Simulation summary

## Na₂TlAs₅S₉ (P1)
r2SCAN+rVV10 results
computed band-gap energy: 1.75 eV

## T2-MgAl₂C₂ (P3̄m1), at 4 GPa
GW (G0W0@LDA) results
computed band-gap energy: 2.45 eV

## yavapaiite-type BaGe(PO₄)₂
DD-r2SCANH with spin-orbit coupling results
computed band-gap energy: 8.78 eV

## AgLaS (P4/nmm)
HSE results
computed band-gap energy: 0.00 eV

## Mg₂CdAs₂ (P3̄m1)
HSE results
computed band-gap energy: 0.83 eV

## MgZnO₂ (P4̄m2)
GW (G0W0@PBEsol) results
computed band-gap energy: 3.78 eV
experimental value: Mg0.5Zn0.5O (alloy): band gap 4.5 eV (film)

## CaNiH3 (Pm-3m)
r²SCAN results
computed band-gap energy: 0.00 eV

## K₃NaCl₄ (Pm3̄m)
GGA-PBE results
computed band-gap energy: 4.73 eV

## berndtite (SnS₂) (P3̄m1), -0.5% biaxial strain in the (0001) plane
B3LYP results
computed band-gap energy: 2.51 eV
experimental value: unstrained SnS2 (CdI2 type, P-3m1): band gap 2.22 eV (single crystal, 300 K, indirect, allowed transitions, optical absorption)

## K₃ReN₃ (Cmcm)
HSE results
computed band-gap energy: 0.00 eV

## TiTcP (Pnma)
GGA-PBE results
computed band-gap energy: 0.00 eV

## stannite Cu₂MgSnS₄
DD-r2SCANH with spin-orbit coupling results
computed band-gap energy: 1.48 eV
experimental value: band gap 1.6 eV

## NaInSe₂ (R3̄m), +1.2% biaxial strain in the (0001) plane
r²SCAN results
computed band-gap energy: 1.55 eV

## Zn4Se3S (P-43m)
AM05 results
computed band-gap energy: 1.57 eV

## C (R3̄)
GGA-PBEsol results
computed band-gap energy: 3.32 eV
experimental value: C (diamond, Fd-3m): band gap 5.4 eV (298 K)

## KF (Fm-3m), at 3 GPa
PBE0 results
computed band-gap energy: 9.58 eV
experimental value: KF (rock salt, Fm-3m) at ambient pressure: band gap 10.8 eV (mostly low-temperature values)

## K₇I₅ (C2/m)
HSEsol results
computed band-gap energy: 0.90 eV

## K₂NaBiCl₆ (Fm3̄m)
HSEsol results
computed band-gap energy: 4.63 eV

## SbSCl (Pna2₁)
G0W0 with spin-orbit coupling results
computed band-gap energy: 2.63 eV

## CdIBr (P3̄m1)
DD-RSH-CAM with spin-orbit coupling results
computed band-gap energy: 3.72 eV

## rock-salt YN (Fm-3m)
r²SCAN results
computed band-gap energy: 0.59 eV
experimental value: band gap 1.5 eV

## Li3Sb (Fm-3m)
GW (G0W0@PBEsol) results
computed band-gap energy: 1.27 eV
experimental value: band gap 1.25 eV (β)

## Hg (P6/mmm), no spin
r²SCAN results
computed band-gap energy: 0.00 eV
experimental value: Hg (solid, R-3m): band gap 0 eV (a metal, no gap)

## Se (P3₁21)
PBE+D3(BJ) results
computed band-gap energy: 0.47 eV
experimental value: band gap 1.74 eV (hexagonal, 300 K, direct)